PET-MAD-S 1.6 (machine-learned potential) predicts that tetragonal LaCuGa<sub>3</sub> (I-4m2) has a volume of the conventional unit cell (10 atoms) of 188.8 Å³ and a volume per atom of 18.88 Å³.
EAM (force field) gives Pt2NiCu9 (P4/mmm) a volume of the conventional unit cell of 140.3 Å³ and a number of atoms in the cell of 12.
PET-OMat-S+D3(BJ) (machine-learned potential) predicts that AgHSe (Aem2) has a volume of the conventional unit cell of 235.1 Å³, a number of formula units Z of 4 and a volume per atom of 19.59 Å³.
r²SCAN+rVV10 predicts that tetragonal Ni<sub>5</sub>SiP (P4/mmm) has a volume of the conventional unit cell of 75.79 Å³, a number of formula units Z of 1 and a volume per atom of 10.83 Å³.
r²SCAN+rVV10 gives rhombohedral LuInN<sub>2</sub> (R-3m) a volume of the conventional unit cell (hexagonal axes) of 155.3 Å³, a number of formula units Z of 3 and a volume per atom of 12.94 Å³.
DFT-LDA predicts that bromoform (CHBr3) (P63) has a volume of the conventional unit cell of 195.7 Å³ and a number of formula units Z of 2.
PBE+D3(BJ) gives Bi4S4Br3Cl (Pm) a volume of the conventional unit cell of 317.3 Å³ and a number of formula units Z of 1.
MACE-MPA-0 (machine-learned potential) gives AuCu3OS (R3m) (remark: doubtful: it relaxed to a cell whose proportions differ from the given one's by over 8%) a volume of the conventional unit cell (hexagonal axes) of 310.8 Å³ and a number of formula units Z of 3.
rev-vdW-DF2 predicts that CuAuCl4 (C2/c) has a volume of the conventional unit cell (Z = 4) of 566.9 Å³.
DFT (PBE) predicts that hexagonal NbV<sub>2</sub>B<sub>6</sub> (P6/mmm) has a volume of the conventional unit cell (9 atoms) of 74.88 Å³.
PET-OMat-S (machine-learned potential) predicts that trigonal Mg<sub>6</sub>TeS<sub>5</sub> (P31m) has a volume of the conventional unit cell of 295.8 Å³, a number of atoms in the cell of 12 and a volume per atom of 24.65 Å³.
r²SCAN+SOC gives tetragonal V<sub>2</sub>MoRu (P4/mmm) a volume of the conventional unit cell of 55.08 Å³ and a number of formula units Z of 1.
vdW-DF gives alpha-PbO2-type SnO<sub>2</sub> a volume of the conventional unit cell of 155.8 Å³ and a number of atoms in the cell of 12.
r2SCAN meta-GGA gives monoclinic MnFeSi<sub>5</sub> (P2<sub>1</sub>/m) a volume of the conventional unit cell of 366.5 Å³, a number of formula units Z of 4 and a volume per atom of 13.09 Å³.
PET-OMat-S (machine-learned potential) predicts that hexagonal MnFeGe (P6<sub>3</sub>/mmc) has a volume of the conventional unit cell of 73.96 Å³ and a number of formula units Z of 2.
DFT (PBEsol) predicts that orthorhombic Fe<sub>5</sub>Zn (Cmmm) has a volume of the conventional unit cell (12 atoms) of 135.2 Å³.
DFT (PBEsol) predicts that Mg2LaPt (Cmcm) has a volume of the conventional unit cell (Z = 4) of 365.2 Å³ and a volume per atom of 22.82 Å³.
r2SCAN meta-GGA gives trigonal SrZnAl<sub>2</sub>As (P3m1) a volume of the conventional unit cell of 115.7 Å³, a number of atoms in the cell of 5 and a volume per atom of 23.14 Å³.
PBEsol+D3 predicts that monoclinic Al<sub>6</sub>P<sub>2</sub>As<sub>3</sub>Sb (Cm) has a volume of the conventional unit cell of 551.9 Å³, a number of atoms in the cell of 24 and a volume per atom of 23.00 Å³.
DFT (PBEsol) gives trigonal BaCa<sub>2</sub>O<sub>3</sub> (P-3m1) a volume of the conventional unit cell (6 atoms) of 95.31 Å³.
DFT (PBE) gives R-MnO<sub>2</sub> a volume of the conventional unit cell of 122.3 Å³, a number of atoms in the cell of 12 and a volume per atom of 10.19 Å³.
DFT (PBEsol) gives cubic Cs<sub>2</sub>KTiF<sub>6</sub> (Fm-3m) a volume of the conventional unit cell of 739.2 Å³ and a number of formula units Z of 4.
PET-OMat-S (machine-learned potential) predicts that IrRhPt4Al8 (P2/m) has a volume of the conventional unit cell of 216.2 Å³ and a number of atoms in the cell of 14.
DFT (PBEsol) gives BaPd2Bi2 (P4/mmm) a volume of the conventional unit cell (Z = 1) of 133.2 Å³.